With r²SCAN, we obtain for NbVC₂ [P-6m2, No. 187] a volume of 11.9 Å³ per atom.
With r²SCAN, we obtain for FeNi₆Ga [P4/mmm, No. 123] a density of 9.04 g/cm³, an energy above competing phases of 5 meV/atom, a cohesive energy of 4.63 eV/atom and a states at Fermi level of 0.45 per eV per atom.
Calculations on MoRe [Pm-3m, No. 221] with anisotropic Eliashberg theory in PBEsol yield a superconducting temperature by anisotropic Eliashberg theory of 18.7 K. When MoRe (D8b, P42/mnm) is measured, the superconducting temperature is 7.8 K.
Calculations on a neutral Ni vacancy in NiTi [P21/m] (under -1.5% of biaxial strain in the (010) plane, 24-atom cell, Ti-rich) with PET-OMat-S (machine-learned potential) yield a formation energy of 1.09 eV.